1. NbNiPd (Pmmm), 1 + 1 superlattice: SevenNet-l3i5 (machine-learned potential) bulk modulus 199 GPa
2. AcAu3Si (I4mm): r²SCAN energy of formation -0.7 eV per atom
3. monoclinic IrSi3P3 (P21): r²SCAN bulk over shear modulus 1.44, longitudinal sound speed 7.26 km/s, transverse sound speed 4.36 km/s, mean sound speed 4.82 km/s, Debye temperature 562 K, minimum lattice thermal conductivity 1.4 W/(m K)
4. stannite Cu2CdSnSe4 (I-42m), (110) surface, ending in Cu2Se2 over CdSnSe2 and, on the other side, ending in CdSnSe2 over Cu2Se2: r²SCAN mean surface energy 0.44 J/m², mean tensile surface stress averaged over directions 0.5 N/m